First-principles data

manganese iron arsenide MnFeAs in P$\bar{6}$2m
functional: DFT (PBE)
volume of the unit cell (Z = 3): 117.8 Å³
volume per atom: 13.09 Å³

copper chromate (CuCrO$_4$) in C2/c
functional: r2SCAN meta-GGA
volume of the unit cell (24 atoms): 348.0 Å³

ZrTiN$_2$O in Fmm2
functional: r2SCAN+D3(BJ)-ATM
volume of the unit cell: 316.6 Å³
number of atoms in the cell: 20
volume per atom: 15.83 Å³

titanium silver germanide Ti$_3$Ag$_2$Ge$_3$ in C2/m
functional: r2SCAN meta-GGA
volume of the unit cell: 2621 Å³
number of formula units Z: 20